Co2GeO4 (space group Fd-3m) | r2SCAN+U | density: 5.84 g cm⁻³ | formation energy with respect to competing phases: -14 meV per atom
trigonal Os5ZnB4 (space group P3m1) | DFT (PBE) | ΔEf: -0.2 eV atom⁻¹
SbBiSeTe2, sheet, two layers, turned 180°, Te over Se | hybrid DFT (HSE06) | calculated E_gap: 0.7 eV
BaFCl (space group P4/nmm), on the lattice of SrFCl | AM05 | directionally averaged hole effective mass (harmonic mean): 1.135 mₑ